1. zinc(II) oxide (P63mc): PBEsol wavenumber of the lowest-lying optical phonon at the Brillouin zone centre (negative if imaginary) 47.33 cm^-1
2. ZrS2 (P63mc): LDA wavenumber of the lowest-lying optical phonon at the Brillouin zone centre (negative if imaginary) 22.48 cm^-1
3. TiTa4 (R-3m), biaxially strained by -3.6% in the (0001) plane, cell otherwise fixed: PET-OMAD-S (machine-learned potential) wavenumber of the lowest-lying optical phonon at the Brillouin zone centre (negative if imaginary) 101.0 cm^-1
4. diphosphorus trioxide (R3m): rev-vdW-DF2 wavenumber of the lowest-lying optical phonon at the Brillouin zone centre (negative if imaginary) -25.16 cm^-1